DFT results

[r2SCAN meta-GGA] RbOsV2O8 in C2/m: D_calc = 4.18 g/cc, atomisation energy per atom = 5.53 eV/atom
[r2SCAN meta-GGA] MgOsGe2 in P4_2/mnm: D_calc = 8.40 g/cc, ΔE vs. competing phases = 139 meV atom⁻¹, atomisation energy per atom = 4.42 eV/atom
[DFT (PBE)] K2NiTe2 in Immm: D_calc = 4.05 g/cc, ΔE vs. competing phases = 34 meV atom⁻¹, atomisation energy per atom = 2.93 eV/atom
[r2SCAN meta-GGA] Na2TaNbO6 in R3: D_calc = 5.39 g/cc, ΔE vs. competing phases = 16 meV atom⁻¹, atomisation energy per atom = 6.16 eV/atom
[r2SCAN meta-GGA] Rh2SnGe in Pmmn, non-spin-polarized: D_calc = 9.61 g/cc, atomisation energy per atom = 5.05 eV/atom, N(E_F) = 0.287 per eV per atom
[r2SCAN meta-GGA] YNi4Si2 in P4_2/mnm: D_calc = 6.81 g/cc, ΔE vs. competing phases = 48 meV atom⁻¹, atomisation energy per atom = 5.23 eV/atom, N(E_F) = 0.78 per eV per atom
[r2SCAN+U] MgMoO2(SeO4) in P2_12_12: D_calc = 4.30 g/cc, ΔE vs. competing phases = 53 meV atom⁻¹
[r2SCAN+rVV10] CaIn2Te4 in I-42m: D_calc = 4.78 g/cc, ΔE vs. competing phases = 115 meV atom⁻¹, atomisation energy per atom = 3.23 eV/atom
[r2SCAN+rVV10] BaAcSn2 in Fm-3m: D_calc = 7.06 g/cc, ΔE vs. competing phases = 193 meV atom⁻¹, atomisation energy per atom = 3.92 eV/atom, N(E_F) = 0.65 per eV per atom
[r2SCAN meta-GGA] hexagonal ZrP: D_calc = 5.42 g/cc, ΔE vs. competing phases = -271 meV atom⁻¹, N(E_F) = 0.30 per eV per atom [experimental value: density = 5.57 g/cm³ (β, X-ray)]
[r2SCAN meta-GGA] LuOF in F-43m: D_calc = 9.46 g/cc, ΔE vs. competing phases = 74 meV atom⁻¹, atomisation energy per atom = 6.76 eV/atom
[r2SCAN meta-GGA] LaRuAsO in P4/nmm: D_calc = 7.54 g/cc, ΔE vs. competing phases = -143 meV atom⁻¹, N(E_F) = 0.22 per eV per atom
[r2SCAN meta-GGA] BiSbO2I2 in Cm: D_calc = 6.53 g/cc, ΔE vs. competing phases = 51 meV atom⁻¹, atomisation energy per atom = 3.15 eV/atom
[DFT (PBEsol)] NiRu in R-3m: D_calc = 11.02 g/cc, nearest-neighbor distance averaged over all atoms = 2.556 Å, a = 2.589 Å, c-axis lattice parameter = 12.44 Å, average distance from the Ru site to its 12 nearest neighbors = 2.572 Å
[DFT (PBEsol)] Zr2O in P-3m1: D_calc = 6.99 g/cc, N(E_F) = 0.33 per eV per atom
[r2SCAN meta-GGA] BaBeSi2O6 in P2_1: D_calc = 3.99 g/cc, atomisation energy per atom = 6.34 eV/atom
[r2SCAN meta-GGA] AgBiCr2O6 in Imm2: D_calc = 7.92 g/cc, ΔE vs. competing phases = 111 meV atom⁻¹, atomisation energy per atom = 4.52 eV/atom, N(E_F) = 0.18 per eV per atom
[r2SCAN meta-GGA] Na3HoCl6 in R-3, non-spin-polarized: D_calc = 2.79 g/cc
[r2SCAN meta-GGA] PbGa2S4 in I-4: D_calc = 4.63 g/cc, ΔE vs. competing phases = 47 meV atom⁻¹, atomisation energy per atom = 3.67 eV/atom [experimental value: PbGa2S4 (orthorhombic, Fddd): density = 4.92 g/cm³ (X-ray density, X-ray diffraction)]
[r2SCAN meta-GGA] Be2NbN3 in P6_122: D_calc = 4.42 g/cc, ΔE vs. competing phases = 29 meV atom⁻¹, atomisation energy per atom = 5.86 eV/atom
[r2SCAN+rVV10] Te3Cl2 in P2_1/c: D_calc = 4.88 g/cc, ΔE vs. competing phases = -18 meV atom⁻¹, atomisation energy per atom = 2.45 eV/atom [experimental value: density = 4.9 g/cm³ (single crystal, observed density, direct density measurement)]
[r2SCAN+rVV10] CaI2 in Pbcn: D_calc = 4.02 g/cc, atomisation energy per atom = 3.52 eV/atom [experimental value: CaI2 (P-3m1): density = 3.96 g/cm³ (288 to 298 K), cohesive energy = 224.7 kcal/mol]
[DFT (PBE)] PdCl2 in R3m: D_calc = 2.80 g/cc, ΔE vs. competing phases = 20 meV atom⁻¹, atomisation energy per atom = 2.71 eV/atom [experimental value: PdCl2 (phase not stated): density = 4.08 g/cm³ (291 K), cohesive energy = 2.83 eV per atom (heats of formation)]
[DFT (PBE)] CsNaLu3F11 in P-6m2: D_calc = 5.49 g/cc, ΔE vs. competing phases = 107 meV atom⁻¹, atomisation energy per atom = 5.32 eV/atom